Simulation summary

Calculations on TlNpSbO6 (Imma) with r2SCAN shifted to the HSE06 gap yield a direct absorption edge (α = 1 μm⁻¹) of 3.84 eV, a computed E_onset − Eg of 0.89 eV, a direct absorption edge (α = 10 μm⁻¹) of 3.99 eV, a direct-transition absorption coefficient α(589 nm) of 0.00 per μm and a limiting efficiency of a 0.5-micrometre-thick solar cell based on the direct absorption spectrum of 0.3 %.
With r2SCAN+U shifted to the HSE06 gap, we obtain for K3CeU2O9 (P3m1, trigonal) a direct absorption edge (α = 1 μm⁻¹) of 4.24 eV, a computed E_onset − Eg of 1.42 eV, a direct absorption edge (α = 10 μm⁻¹) of 4.31 eV, a direct-transition absorption coefficient α(589 nm) of 0.00 per μm and a limiting efficiency of a 0.5-micrometre-thick solar cell based on the direct absorption spectrum of 0.3 %.
Calculations on La3Gd5O12 (I2_12_12_1, orthorhombic) with r2SCAN shifted to the HSE06 gap yield a direct absorption edge (α = 1 μm⁻¹) of 5.37 eV, a computed E_onset − Eg of 0.22 eV, a direct absorption edge (α = 10 μm⁻¹) of 5.84 eV, a direct-transition absorption coefficient α(589 nm) of 0.00 per μm and a limiting efficiency of a 0.5-micrometre-thick solar cell based on the direct absorption spectrum of 0.0 %.
Calculations on Y3TiO5(OH)3 (P2_1/m, monoclinic) with r2SCAN shifted to the HSE06 gap yield a direct absorption edge (α = 1 μm⁻¹) of 5.82 eV, a computed E_onset − Eg of 0.03 eV, a direct absorption edge (α = 10 μm⁻¹) of 6.10 eV, a direct-transition absorption coefficient α(589 nm) of 0.00 per μm and a limiting efficiency of a 0.5-micrometre-thick solar cell based on the direct absorption spectrum of 0.0 %.
Calculations on Al2S3 (Cc) with r2SCAN shifted to the HSE06 gap yield a direct absorption edge (α = 1 μm⁻¹) of 4.13 eV, a computed E_onset − Eg of 0.14 eV, a direct absorption edge (α = 10 μm⁻¹) of 5.04 eV, a direct-transition absorption coefficient α(589 nm) of 0.00 per μm and a limiting efficiency of a 0.5-micrometre-thick solar cell based on the direct absorption spectrum of 0.0 %.
With r2SCAN+rVV10 shifted to the HSE06 gap, we obtain for C6H12CaO12S2 (P-1, triclinic) a direct absorption edge (α = 1 μm⁻¹) of 5.15 eV, a computed E_onset − Eg of 0.04 eV, a direct absorption edge (α = 10 μm⁻¹) of 5.15 eV, a direct-transition absorption coefficient α(589 nm) of 0.00 per μm and a limiting efficiency of a 0.5-micrometre-thick solar cell based on the direct absorption spectrum of 0.0 %.
With r2SCAN+U shifted to the HSE06 gap, we obtain for Mg9Fe3Al8Si12O48 (P1, triclinic) a direct absorption edge (α = 1 μm⁻¹) of 5.71 eV, a computed E_onset − Eg of 1.60 eV, a direct absorption edge (α = 10 μm⁻¹) of 7.45 eV, a direct-transition absorption coefficient α(589 nm) of 0.00 per μm and a limiting efficiency of a 0.5-micrometre-thick solar cell based on the direct absorption spectrum of 0.0 %.
With r2SCAN+rVV10 shifted to the HSE06 gap, we obtain for C7H8N4 (P2_12_12, orthorhombic) a direct absorption edge (α = 1 μm⁻¹) of 5.63 eV, a computed E_onset − Eg of 0.11 eV, a direct absorption edge (α = 10 μm⁻¹) of 5.81 eV, a direct-transition absorption coefficient α(589 nm) of 0.00 per μm and a limiting efficiency of a 0.5-micrometre-thick solar cell based on the direct absorption spectrum of 0.0 %.
With r2SCAN+rVV10 shifted to the HSE06 gap, we obtain for AgBiO2 (P2_1/m, monoclinic) a direct absorption edge (α = 1 μm⁻¹) of 3.26 eV, a computed E_onset − Eg of 0.68 eV, a direct absorption edge (α = 10 μm⁻¹) of 3.74 eV, a direct-transition absorption coefficient α(589 nm) of 0.00 per μm and a limiting efficiency of a 0.5-micrometre-thick solar cell based on the direct absorption spectrum of 3.3 %.
Calculations on BaGa2SiS6 (P1, triclinic) with r2SCAN shifted to the HSE06 gap yield a direct absorption edge (α = 1 μm⁻¹) of 4.31 eV, a computed E_onset − Eg of 0.47 eV, a direct absorption edge (α = 10 μm⁻¹) of 4.57 eV, a direct-transition absorption coefficient α(589 nm) of 0.00 per μm and a limiting efficiency of a 0.5-micrometre-thick solar cell based on the direct absorption spectrum of 0.0 %.
With r2SCAN shifted to the HSE06 gap, we obtain for ZnSnWO6 (P-31c, trigonal) a direct absorption edge (α = 1 μm⁻¹) of 4.12 eV, a computed E_onset − Eg of 0.24 eV, a direct absorption edge (α = 10 μm⁻¹) of 4.40 eV, a direct-transition absorption coefficient α(589 nm) of 0.00 per μm and a limiting efficiency of a 0.5-micrometre-thick solar cell based on the direct absorption spectrum of 0.0 %.
With r2SCAN shifted to the HSE06 gap, we obtain for Y2CuGe2O8 (Cm) a direct absorption edge (α = 1 μm⁻¹) of 4.05 eV, a computed E_onset − Eg of 0.01 eV, a direct absorption edge (α = 10 μm⁻¹) of 4.30 eV, a direct-transition absorption coefficient α(589 nm) of 0.00 per μm and a limiting efficiency of a 0.5-micrometre-thick solar cell based on the direct absorption spectrum of 0.0 %.